| Formula | Space group | System | Functional | Remark | Result |
|---|---|---|---|---|---|
| V2SiO7 | P63/m | - | DFT-r2SCAN | - | formation enthalpy -2.59 eV per atom |
| amorphous Si0.72Ca0.16P0.06Ti0.06O1.87 | - | - | r²SCAN with HSE06's shift | a learned potential made the glass | index of refraction at 633 nm 1.558 |
| Ba2Cu3O6 | Fmmm, No. 69 | - | DFT-r2SCAN | - | closest Cu–O contact distance 1.83 angstrom; closest Ba–O contact distance 2.72 angstrom |
| Sc2WC3 | P3112, No. 151 | - | r²SCAN, with independent particles | - | imaginary part of the film's refractive index at 193 nm 2.08; n_film(193 nm) 1.84; layer thickness d (OD = 3, λ = 193 nm) 51 nm |
| Hf4N3S | P63/mmc, No. 194 | - | DFT-r2SCAN | - | closest Hf–N contact distance 2.23 angstrom; closest Hf–S contact distance 2.61 angstrom |
| Tl2PoTe3 | C2/m, No. 12 | - | DFT-r2SCAN | - | formation enthalpy -0.21 eV per atom |
| Pd6Sn2Sb | P-62m, No. 189 | - | DFT-r2SCAN | - | electronic DOS at the Fermi energy 0.22 per eV per atom |
| SrFeRhO6 | P312, No. 149 | - | r²SCAN+U | - | maximum integrated spin magnetization within an atomic sphere 2.72 μB |
| HgCd2S3 | Cc, No. 9 | - | r²SCAN+rVV10 | - | shear modulus μ 15.1 GPa; elastic modulus 41.9 GPa; Poisson's ratio 0.39; mass density 5.72 g cm⁻³; bulk modulus under hydrostatic loading 62.6 GPa; universal anisotropy index (5G_V/G_R + K_V/K_R − 6) 1.5 |
| β-silicon nitride | - | phosphorus-on-silicon substitution (P_{Si}) | DFT-HSE06 | shallow levels aren't counted | highest charge state in which the defect is stable 1 e |
| InAlP2 | P-4m2, No. 115 | phosphorus antisite on the indium site (P_{In}), at the allowed chemical potentials that minimize its formation energy | r²SCAN with HSE06 band edges | - | ΔE_f(q = +2) with the Fermi energy at the VBM -0.26 eV; ΔE_f(q = +1) with the Fermi energy at the VBM 0.71 eV; ΔE_f(q = 0) with the Fermi energy at the VBM 2.01 eV; ΔE_f(q = -1) with the Fermi energy at the VBM 3.80 eV; ΔE_f(q = -2) with the Fermi energy at the VBM 6.01 eV |
| CaScO(AsO4) | C2/c, No. 15 | (11-2) facet, O-terminated, with O and O beneath, from the bulk band edges | DFT-HSE06 | - | surface electron affinity (EA) 3.82 eV |
| Ca2AgSi3 | Fmmm, No. 69 | hole-type charge carriers | r²SCAN + spin-orbit coupling | The undoped crystal's own electrons and holes change the coefficient by 10 μV/K or more up to 10²¹ per cm³ at 300 K, up to 10²¹ at 600 K and up to 10²¹ at 900 K, and the second set's often at heavier doping and lower temperature too. Those values, of which some even have their sign reversed, hang on the overlap, and on giving electrons and holes the same relaxation time. r2SCAN can close a real gap. HSE06 gives these bands no gap | 300 K Seebeck coefficient when doped to 1e+18 carriers per cubic centimeter -4 uV/K; 300 K Seebeck coefficient when doped to 1e+19 carriers per cubic centimeter -4 uV/K; 300 K Seebeck coefficient when doped to 1e+20 carriers per cubic centimeter -4 uV/K; 300 K Seebeck coefficient when doped to 1e+21 carriers per cubic centimeter -1 uV/K |
| SrAg2CuF6 | P21/c | - | r²SCAN+U | - | volume per atom 14.7 A^3/atom |
| Cmc21 MoP2(010) on I41md NbP(101) | - | - | r²SCAN+rVV10 | - | work of interfacial separation 1.95 J m⁻²; shortest nearest-neighbour distance across the interface 2.09 angstrom; contact potential difference 0.51 eV |
| Nb2InB | P63/mmc, No. 194 | - | DFT-r2SCAN | - | abs(C_Q) for In 399 MHz; highest-frequency In NQR line 66.4 MHz; V_zz(B) 0.06 ×10²¹ V/m²; electric field gradient asymmetry η at the boron nucleus 0.00; abs(C_Q) for B 0.061 MHz; highest-frequency B NQR line 0.030 MHz |